Calculated properties

Crystal; Symmetry; Functional; Result
tetragonal HoCoC; No. 131; DFT-r2SCAN; conventional cell volume (Z = 2) 89.58 Å³
CeCmCl5; P21/m; r2SCAN+U; "unit-cell volume 379.3 Å³; number of atoms in the cell 14; volume per atom 27.09 Å³"
cubic BaSrAuBi; No. 216; DFT-r2SCAN; unit cell volume (Z = 4) 545.0 Å³
tetragonal Ba2PdAgC; No. 123; DFT-PBEsol; "unit cell volume 130.0 Å³; number of atoms in the cell 5"
CsSrBi; Pnma; r2SCAN+rVV10; "conventional cell volume 543.2 Å³; number of atoms in the cell 12"
orthorhombic TaMo2Mn; No. 71; MACE-MPA-0 (machine-learned potential); volume of the unit cell (8 atoms) 122.2 Å³
tetragonal GdCuGa3; No. 107; DFT-r2SCAN; "volume of the unit cell (Z = 2) 177.8 Å³; volume per atom 17.78 Å³"
orthorhombic RhAsO; No. 29; DFT-PBE; "unit cell volume 163.4 Å³; number of formula units Z 4"
Cu5Al4; I4/mmm; DFT-r2SCAN; "unit-cell volume (Z = 2) 231.7 Å³; volume per atom 12.87 Å³"
tetragonal Al3As2P; No. 119; DFT (LDA); "conventional cell volume 258.2 Å³; number of formula units Z 2"
rhombohedral Li2HfI6; No. 148; r2SCAN+rVV10; "cell volume V (hexagonal axes) 914.5 Å³; number of formula units Z 3"
hexagonal LiGeN; No. 186; vdW-DF3-opt1; unit cell volume (6 atoms) 72.14 Å³
tetragonal Pb3SnRu2O9; No. 123; PET-OMat-S (machine-learned potential); "unit-cell volume (Z = 1) 197.5 Å³; volume per atom 13.16 Å³"
tetragonal CaCoNiP2; No. 119; MACE-MPA-0 (machine-learned potential); cell volume (10 atoms) 141.3 Å³
triclinic CaGaAlSe2TeS; No. 1; PET-OMAD-S+D3(BJ) (machine-learned potential); "cell volume V 513.1 Å³; number of formula units Z 3"
hexagonal ErNiSn; No. 189; DFT-PBE; "cell volume V 177.8 Å³; number of atoms in the cell 9; volume per atom 19.75 Å³"
orthorhombic Ce3Zr5O16; No. 21; r2SCANh; "conventional cell volume 578.9 Å³; number of atoms in the cell 48"
2H-AuAlO2; No. 194; DFT-r2SCAN; volume of the unit cell (Z = 2) 89.00 Å³
chalcopyrite-type zinc tin diphosphide; -; DFT (LDA); volume of the conventional unit cell (16 atoms) 346.3 Å³
TiMn2Ga5; I4/mmm; DFT-PBEsol; "unit cell volume 222.3 Å³; number of formula units Z 2; volume per atom 13.89 Å³"
orthorhombic K3TlO2; No. 45; BEEF-vdW; "volume of the conventional unit cell 598.3 Å³; number of formula units Z 4; volume per atom 24.93 Å³"
Sc2Co; I4/mcm; DFT-PBE; unit cell volume (12 atoms) 223.6 Å³
palladium; -; B3LYP; "volume of the conventional unit cell (4 atoms) 63.56 Å³; volume per atom 15.89 Å³"
Y3Np2O10; C2/m; DFT-r2SCAN; unit cell volume (30 atoms) 376.8 Å³